ordered Rb$_{0.25}$K$_{0.75}$Cl in #221
functional: PET-OMAD-S (machine-learned potential)
polycrystalline transverse sound velocity: 2.041 km s⁻¹
elastic Debye temperature θ$_{D}$: 213.8 K
experiment: Rb0.25K0.75Cl (alloy, rock salt, Fm-3m): transverse speed of sound = 1.986 km/s (300 K, Hill average from single-crystal constants, resonance), Debye temperature = 207.1 K (300 K, from elastic constants, Hill average from single-crystal constants, resonance)

Sc3PbS4 in Pm-3m
functional: PBEsol
polycrystalline transverse sound velocity: 3.075 km s⁻¹
elastic Debye temperature θ$_{D}$: 379.6 K

LiNi$_{3}$H$_{4}$ in #221
functional: PET-OMAD-S (machine-learned potential)
polycrystalline transverse sound velocity: 3.891 km s⁻¹
elastic Debye temperature θ$_{D}$: 705.8 K

CuAu-ordered GaAlN2 in P-4m2, +2.4% biaxial strain in the (001) plane
functional: PBEsol
polycrystalline transverse sound velocity: 4.838 km s⁻¹
elastic Debye temperature θ$_{D}$: 715.9 K

YLuV$_{2}$O$_{8}$ in #119
functional: LDA
polycrystalline transverse sound velocity: 3.208 km s⁻¹
elastic Debye temperature θ$_{D}$: 463.1 K

fluorite-type mercuric fluoride
functional: PBEsol
remark: doubtful
polycrystalline transverse sound velocity: 1.312 km s⁻¹
elastic Debye temperature θ$_{D}$: 183.1 K

La4BiSb3 in Pm-3m
functional: PBEsol
polycrystalline transverse sound velocity: 2.095 km s⁻¹
elastic Debye temperature θ$_{D}$: 214.4 K